DFT results

[r2SCAN, against HSE06's band edges] trigonal yttrium fluoride (YF3) [P-3c1, no. 165], Ca replacing Y: defect donor level below the conduction band edge = 9.58 eV